| Formula | Symmetry | Case | Method | Volume [Å³/atom] |
|---|---|---|---|---|
| orthorhombic Al₃CuRh₄ | #47 | at 1.5 GPa | r²SCAN | 13.0 |
| monoclinic Li₅O₄Ru | #12 | - | r²SCAN | 10.0 |
| HgZn2Cl6 | C2/c | - | r2SCAN+rVV10 | 24.9 |
| orthorhombic C₂HoW | #62 | - | r²SCAN | 12.8 |